When Rb3NiO2 [P42/mnm] (spins ferromagnetic) is calculated with r2SCAN, the largest atomic spin magnetic moment is 0.857 Bohr magnetons.
We ran r2SCAN+rVV10 with HSE06 band edges on the YSi(010)/Bi12GeO20(110) interface (remark: this method failed a lab check: a barrier's change between two metals on one substrate) and found that its Ec − EF at the interface is 0.441 eV and its EF − Ev at the interface is 2.93 eV.
We ran HSE06 on a defect pair of Zr on the Sc site and F on the O site (Zr(Sc)–F(O)) in cubic scandium oxide [Ia-3] and found that its defect magnetic moment μ in the q = +2 state is 0 Bohr magnetons, its defect magnetic moment μ in the q = +1 state is 1 Bohr magnetons, its defect magnetic moment μ in the q = 0 state is 0 Bohr magnetons, its defect magnetic moment μ in the q = -1 state is 1 Bohr magnetons and its defect magnetic moment μ in the q = -2 state is 0 Bohr magnetons.
When SnHfNi2 (Fm-3m) is measured, the band gap is 0 eV (Heusler, a metal, no gap). We ran r2SCAN on full-Heusler SnHfNi2 [Fm-3m] and found that its theoretical energy gap including spin-orbit interaction is 0.00 eV.
When BiPd2La [P6_3/mmc] is calculated with r2SCAN, the 5d-projected electron count per La site in the occupied bands is 2.0, the occupied La 5d band center relative to the Fermi level is -2.47 eV, the 4f-projected electron count per La site in the occupied bands is 0.2, the occupied La 4f band center relative to the Fermi level is -2.10 eV, the 4d-projected electron count per Pd site in the occupied bands is 9.3 and the occupied Pd 4d band center relative to the Fermi level is -2.91 eV.
When CuPS3 [P-1] is calculated with PBEsol, the density is 2.959 g/cm^3, the mean nearest-neighbour distance is 2.076 Å, the cell parameter a is 4.871 Å, the b is 8.255 Å and the unit-cell parameter c is 11.11 Å.
We ran r2SCAN on double perovskite TiZnGd2O6 and found that its energy offset ΔE to the next same-spin valence band is 0.00 eV.
When Cd(10-10)/InN(11-20) is calculated with r2SCAN+rVV10, the shortest nearest-neighbour distance across the interface is 2.17 Å and the interface dipole potential step ΔV is -0.59 eV.
When NiTiBaAs2 [I-4m2] is calculated with r2SCAN, the second-order elastic constant C11 is 126 GPa, the second-order elastic constant C12 is 42.7 GPa, the second-order elastic constant C13 is 47.2 GPa, the second-order elastic constant C33 is 97.3 GPa, the second-order elastic constant C44 is 31.7 GPa and the second-order elastic constant C66 is 38.4 GPa.
When zinc indium selenide [I-4] is calculated with derived from perturbation theory for the dielectric response (r2SCAN), the highest principal index of refraction is 2.62 and the average transverse effective charge of indium is 2.81 e.
When Nb4Ta3 [I4/mmm] is calculated with r2SCAN (remark: metallic, and in good metals electrons carry most of the heat), the K/μ is 4.20, the longitudinal acoustic velocity is 4.53 km/s, the transverse acoustic velocity is 1.93 km/s, the average sound speed v_avg is 2.18 km/s, the Debye temperature TD is 247 K and the minimum lattice thermal conductivity is 0.68 W/m·K.
When AlFe2Si [P4/mmm] (-2.4% biaxial strain parallel to (100)) is calculated with HSE06, the lowest optical-branch frequency at the BZ center (negative for an imaginary mode) is 220.5 cm^-1.